According to r2SCAN+rVV10, Ca3Te2Se in Immm (evaluated at temperature T = 300 K) has a phonon frequency below which 50% of the heat is carried of 49 cm⁻¹ and a phonon frequency below which 90% of the heat is carried of 95 cm⁻¹.
According to r2SCAN+rVV10, the (100) surface of ZrSe3 in P21/m (ending in Se over Se and Zr) has an outward displacement of the outermost Se atoms relative to the slab centre of 0.14 Å.
According to BEEF-vdW, on RPBE's structures, the (10-12) face of MgHf2N3 in P-3m1 (slab: large) has a H adsorption energy (BEEF-vdW) of -0.40 eV.
According to r2SCAN+rVV10, amorphous Se-Ge-In (23 at.% Ge and 17 at.% In, balance Se) (remark: a learned potential made the glass; this method failed its lab check; its conductivities tend to be low) has a thermal conductivity (Allen-Feldman, 100 K) of 0.163 W m⁻¹ K⁻¹, a thermal conductivity (Allen-Feldman, 150 K) of 0.175 W m⁻¹ K⁻¹, a thermal conductivity (Allen-Feldman, 200 K) of 0.181 W m⁻¹ K⁻¹, a thermal conductivity (Allen-Feldman, 250 K) of 0.183 W m⁻¹ K⁻¹, a thermal conductivity (Allen-Feldman, 400 K) of 0.186 W m⁻¹ K⁻¹ and a thermal conductivity (Allen-Feldman, 500 K) of 0.187 W m⁻¹ K⁻¹.
At the r²SCAN level, AgCuOS in P21/m shows a D(EF) of 0.54 per eV per atom.
At the r²SCAN level, SrGaPO in P63mc shows a 11 component of the elastic stiffness tensor in Voigt notation of 144 GPa, a 12 component of the elastic stiffness tensor in Voigt notation of 51.3 GPa, a 13 component of the elastic stiffness tensor in Voigt notation of 42.0 GPa, a 33 component of the elastic stiffness tensor in Voigt notation of 107 GPa and a 44 component of the elastic stiffness tensor in Voigt notation of 39.7 GPa.
At the r2SCAN+rVV10 level, AgIn3Sb2Te2 in P-4m2 shows a modulus of rigidity of 17.2 GPa, a Young's modulus (Y) of 45.8 GPa, a lateral contraction ratio ν of 0.33, a crystal density of 5.79 g/cm³, a K of 44.9 GPa and a universal anisotropy index A^U of 0.69.
According to MACE-MPA-0 (machine-learned potential), cubic Nb3Sn (uniaxial [111] strain of +1%) has a lowest optical phonon frequency at Γ (imaginary shown as negative) of 78.36 cm⁻¹.
According to r²SCAN, MgPd3 in Pmmn has an interband contribution to ε2 at 0.5 eV of 75, an interband contribution to ε2 at 0.75 eV of 50, an interband contribution to ε2 at 1 eV of 34, an interband contribution to ε2 at 1.25 eV of 27, an interband contribution to ε2 at 1.5 eV of 25 and an interband contribution to ε2 at 2 eV of 20.
According to r2SCAN+U, Al3CrO6 in Pc has a VB1–VB2 splitting in the spin channel of the VBM of 0.00 eV.
According to r²SCAN, Mg14GaSb in P-6m2 has a minimum magnesium–gallium bond distance d_min of 3.10 Å, a shortest Mg–Mg distance of 3.11 Å and a minimum magnesium–antimony bond distance d_min of 3.14 Å.
At the r²SCAN level, Sc3AlN4 in I4/mmm (under biaxial strain of +0.5% in the (001) plane) shows an average volume per atom of 10.8 Å³ per atom.